First-principles data

r²SCAN gives melt-quenched amorphous In22.9Zn12.3Al4.7Ga2.5O57.5 (remark: a learned potential made the glass) a static dielectric constant of 14.555.

r²SCAN+rVV10 predicts that monoclinic AuAsSe [Cm] (at 300 K) has a median heat-carrier speed in the most thermally conductive direction of 1.5 km/s and a κ-weighted median phonon lifetime for transport along the most conductive direction of 24 ps.

r²SCAN predicts that monoclinic Ba3SrSc2Ta2O12 (11-1) [P21/m] has an E_surf of 1.29 J/m^2.

r²SCAN gives rhombohedral K3MnCrO8 [R3m] an rms thermal displacement of O atoms parallel to c at 298 K of 0.159 Å and an rms vibrational amplitude of oxygen in a direction perpendicular to c at 298 K of 0.174 Å.

r²SCAN+rVV10 gives tetragonal GaGe2Bi (001) [I-42d] an E_surf of 0.72 J/m^2.

r²SCAN predicts that orthorhombic Sr2MgRh2 [Immm] has a N(EF) of 0.40 per eV per atom.

r²SCAN with HSE06 band edges predicts that the point defect V_B in rhombohedral boron subphosphide [R-3m] (site 18h at 0.1 0.9 0.38, in the growth that favours it most) has an E_form at the VBM (q = +2) of 3.59 eV, an E_form at the VBM (q = +1) of 3.63 eV, an E_form at the VBM (q = 0) of 4.74 eV, an E_form at the VBM (q = -1) of 6.64 eV and an E_form at the VBM (q = -2) of 9.66 eV.

r²SCAN predicts that La3Ag4Al2 [C2/m] has an elastic stiffness constant C44 of 21.7 GPa, an elastic stiffness constant C55 of 18.2 GPa, an elastic stiffness constant C66 of 18.2 GPa, an elastic stiffness constant C15 of -8.8 GPa, an elastic stiffness constant C25 of -9.2 GPa and an elastic stiffness constant C35 of -10.9 GPa.

r²SCAN gives tetragonal CaMg8Cu4 [I4/mmm] an average interband dielectric loss factor ε″ over the 800–2500 nm band of 46.

r²SCAN gives tetragonal ZrTi2Al2 [P4/mbm] a fractional change in magnetic moment per fractional change in volume of 2.61 and a bulk modulus of 107 GPa.

r²SCAN gives orthorhombic CaTiO3 [Pnma] a percent a-axis strain at 1% volumetric strain of 0.33, a Δb/b (%) per 1% ΔV/V of 0.34 and a percentage lattice strain Δc/c at 1% volume dilatation of 0.33.

r²SCAN+rVV10 predicts that Nb3Pt(100) (Pm-3n) grown on 4H SiC(11-20) has a minimum distance across the interface d_min of 2.03 Å and an interface dipole (ID) of -1.28 eV.

r²SCAN predicts that Y3O3S [R-3] (at 600 K) has a 100 × F_cubic/F_harmonic at classical thermal displacements of 20, a four-phonon share of heat-carrying phonon scattering in per cent of 5 and a tunnelling contribution as a percentage of thermal conductivity of 7.

r²SCAN gives Pd2AgAl8 [C2/m] an elastic stiffness constant C44 of 67.1 GPa, an elastic stiffness constant C55 of 56.4 GPa, an elastic stiffness constant C66 of 56.5 GPa, an elastic stiffness constant C15 of 8.7 GPa, an elastic stiffness constant C25 of -8.6 GPa and an elastic stiffness constant C35 of 2.7 GPa.

r²SCAN with HSE06 band edges gives Tm on Sc's site in half-Heusler ScAuSn [F-43m] (in the growth that favours it most) an E_form at the VBM (q = 0) of 0.12 eV.

r²SCAN predicts that orthorhombic BaMg3O4 [Pmmn] has a volume per atom of 12.7 Å^3/atom.

r²SCAN+rVV10 with HSE06 band edges predicts that the NbN(10-10) (P-6m2)/Ga2O3(100) (C2/m) interface (remark: this method failed a lab check: a barrier's change between two metals on one substrate) has an Ec − EF at the interface of 0.98 eV and an EF − Ev at the interface of 3.19 eV.

HSE06 predicts that orthorhombic SrLaAuS3 [Cmcm] has a theoretical direct band gap of 2.52 eV, a theoretical Eg^SOC of 2.46 eV and a theoretical minimum vertical band gap in the presence of SOC of 2.46 eV.

r²SCAN gives triclinic NiRh6Ir2 [P-1] a total magnetic moment per atom of 0.27 μB/atom.

PBEsol with spin–orbit coupling gives vulcanite CuTe [Pmmn] a transition temperature Tc calculated with μ* set to 0.10 of 1.0 K and a transition temperature Tc calculated with μ* set to 0.16 of 0.36 K.

r²SCAN predicts that orthorhombic Sc3RuRh2Ge3 (011) [Amm2] (outermost layer ScRhGe, subsurface Ru) has a WF of 3.76 eV.

PBEsol predicts that a neutral Sc-on-Cu antisite in Sc4Pd2CuIn [R-3m] (32-atom cell, from the pure elements) has a defect formation enthalpy ΔHf of 1.55 eV.

HSE06 predicts that electrons in the conduction band of tetragonal NdRuAsO [P4/nmm] has a S (300 K, doping 1e+18 cm⁻³) of 1 μV K⁻¹, a S (300 K, doping 1e+19 cm⁻³) of 1 μV K⁻¹, a S (300 K, doping 1e+20 cm⁻³) of 1 μV K⁻¹ and a S (300 K, doping 1e+21 cm⁻³) of 3 μV K⁻¹.

HSE06 gives orthorhombic La2Co8AlGa [Immm] an electronic density of states near the Fermi level (within about 0.4 eV) of 0.343 states/eV per atom, a DOS spin polarization near EF of 10.90 %, a largest single-site spin moment (m_max) of 2.163 μB and an enthalpy of mixing ΔH_mix from the Cmmm end members LaCo4Al and LaCo4Ga of 0.129 meV per atom.

r²SCAN+rVV10 predicts that monoclinic In(TeO3)F [P21/c] (remark: without LO-TO splitting) has a highest optical phonon frequency at Γ of 719 cm^-1.

r²SCAN with spin–orbit coupling predicts that valence-band holes in orthorhombic tetraindium triselenide [Pnnm] (remark: The undoped crystal's own electrons and holes change the coefficient by 10 μV/K or more up to 10¹⁸ per cm³ at 600 K and up to 10¹⁹ at 900 K, and the second set's often at heavier doping and lower temperature too. Those values, of which some even have their sign reversed, hang on the gap, and on giving electrons and holes the same relaxation time. r2SCAN usually makes a gap too narrow. HSE06 gives these bands a gap of 0.59 eV) has a S (300 K, doping 1e+18 cm⁻³) of 374 μV K⁻¹, a S (300 K, doping 1e+19 cm⁻³) of 179 μV K⁻¹ and a S (300 K, doping 1e+20 cm⁻³) of 44 μV K⁻¹.

r²SCAN gives tetragonal SrFeAgP [P4/nmm] a critical temperature for antiferromagnetic order of 334 K, a mean-field estimate of the ordering temperature of 617 K, a Curie–Weiss temperature of -966 K, an energy span of the magnon dispersion of 375 meV and a maximum magnon propagation speed of 110 km/s.

r²SCAN+rVV10 gives triclinic C10H20N2O2 [P-1] a VB1–VB2 splitting of 0.00 eV.

MACE-MPA-0 (machine-learned potential) predicts that hexagonal LuTaN2 [P63/mmc] has a ΔEf of -1.64 eV atom⁻¹.

HSE06 gives tetragonal EuNiGe3 [I4mm] a frequency of the lowest Γ-point optical mode (negative values denote imaginary frequencies) of 98.35 cm^-1.

r²SCAN gives a self-trapped electron in Ag2AlBSe4 [I-4] (remark: no self-trapped carrier was found) a trapping energy E_trap of 0.00 eV.

r²SCAN+rVV10 gives ZrNI on BiBrTe an interface binding energy of 12.76 meV/Å^2, an interfacial distance of 3.779 Å and an interfacial dipole shift of -0.062 eV.